Computed values

Calculations on BiSb [R3m] with PET-OMat-S (machine-learned potential) yield a unit-cell volume (hexagonal axes) of 205.7 Å³, a number of formula units Z of 3 and a volume per atom of 34.29 Å³.
With r2SCAN+rVV10, we obtain for Cs2AgAu [Fm-3m] a unit-cell volume (Z = 4) of 617.6 Å³.
With DFT-r2SCAN, we obtain for ZrSi2O6 [P-31m] a unit cell volume (9 atoms) of 84.42 Å³.
With rVV10, we obtain for delta-AlO(OH) [Pmn21] a volume of the conventional unit cell of 58.96 Å³, a number of formula units Z of 2 and a volume per atom of 7.370 Å³.
Calculations on RhPtNi3Al10 [Pm] with MACE-MPA-0 (machine-learned potential) yield a cell volume (Z = 1) of 241.9 Å³.
Calculations on Pt3S4O2 [R3] with r2SCAN+D3(BJ) yield a unit-cell volume (hexagonal axes, Z = 3) of 431.9 Å³.
With DFT-r2SCAN, we obtain for VPtPdCu [F-43m] a cell volume of 220.2 Å³ and a number of atoms in the cell of 16.
With DFT-PBE, we obtain for Cr5Co10In4Bi [R-3m] a unit cell volume (hexagonal axes) of 814.8 Å³ and a number of atoms in the cell of 60.
With r2SCAN+U, we obtain for Cs2Fe2U3O13 [R-3m] a cell volume V (hexagonal axes, 60 atoms) of 1087 Å³ and a volume per atom of 18.12 Å³.
With DFT-r2SCAN, we obtain for In5Sn4Bi2 [C2/m] a unit cell volume of 624.4 Å³, a number of formula units Z of 2 and a volume per atom of 28.38 Å³.
With r2SCAN+D3(BJ), we obtain for TiNbSe [P4/nmm] a unit cell volume (Z = 2) of 109.7 Å³.
With MACE-MPA-0 (machine-learned potential), we obtain for PrAu2Cd [Fm-3m] (remark: not the ground state) a unit cell volume (Z = 4) of 372.6 Å³.
Calculations on Na3FeF6 [P21/c] with r2SCAN+U yield a volume of the unit cell of 246.6 Å³ and a number of atoms in the cell of 20.
With PBE+D3(BJ), we obtain for InGaTe2 [P-3m1] a volume of the unit cell of 260.7 Å³ and a number of formula units Z of 2.
Calculations on K3Ag3As2 [R-3m] with SevenNet-0+D3(BJ) (machine-learned potential) yield a unit cell volume (hexagonal axes) of 642.6 Å³ and a number of formula units Z of 3.
With DFT-HSE06, we obtain for K2MgZnAu2Se4 [C222] a volume of the unit cell of 554.3 Å³ and a number of formula units Z of 2.
Calculations on Hg2Zn5S7 [I-4m2] with SevenNet-0 (machine-learned potential) yield a conventional cell volume (28 atoms) of 616.3 Å³.
With r2SCAN+rVV10, we obtain for LiTlThS3 [Cmcm] a unit cell volume (24 atoms) of 602.6 Å³.
With PET-OMAD-S (machine-learned potential), we obtain for Zn2Hg2SSeTe2 [Cmm2] a unit cell volume of 436.5 Å³ and a number of formula units Z of 2.
Calculations on Ni2SiO4 [Fd-3m] with B3LYP yield a volume of the conventional unit cell (56 atoms) of 534.2 Å³ and a volume per atom of 9.540 Å³.
Calculations on MgCu2GeTe4 [I-42m] with DFT-HSE06 yield a cell volume of 457.8 Å³, a number of formula units Z of 2 and a volume per atom of 28.61 Å³.
With DFT-r2SCAN, we obtain for Ti4N [C2/m] a unit cell volume of 144.9 Å³, a number of atoms in the cell of 10 and a volume per atom of 14.49 Å³.
With DFT-PBEsol, we obtain for MgAl2S4 [P-42m] a cell volume V (Z = 1) of 150.4 Å³.
With PET-OMAD-S (machine-learned potential), we obtain for SrAuP [P-6m2] a unit cell volume of 67.69 Å³ and a number of atoms in the cell of 3.
Calculations on Ba4Te3Se [Pm-3m] with MACE-MPA-0+D3(BJ) (machine-learned potential) yield a volume of the conventional unit cell (8 atoms) of 328.4 Å³.
With DFT-r2SCAN, we obtain for OsCuAl3 [P3m1] a conventional cell volume (5 atoms) of 76.80 Å³.
Calculations on Ga2PAs [P3m1] with DFT-PBE yield a unit cell volume of 88.94 Å³, a number of formula units Z of 1 and a volume per atom of 22.24 Å³.
Calculations on Ti6CN5 [C2/m] with PET-OMat-S (machine-learned potential) yield a volume of the unit cell (Z = 2) of 233.4 Å³.
Calculations on In3GaP4 [Cmmm] with PET-MAD-S 1.6 (machine-learned potential) yield a unit cell volume of 318.1 Å³ and a number of formula units Z of 2.
With DFT-r2SCAN, we obtain for Mg2Pt3O8 [R-3m] a conventional cell volume (hexagonal axes) of 461.0 Å³ and a number of formula units Z of 3.
Calculations on cubic BaSnO3 [Pm-3m] with DFT-PBEsol yield a unit cell volume of 70.51 Å³ and a number of formula units Z of 1.
Calculations on Li2CrO4 [R-3] with DFT-r2SCAN yield a volume of the conventional unit cell (hexagonal axes, Z = 18) of 1569 Å³.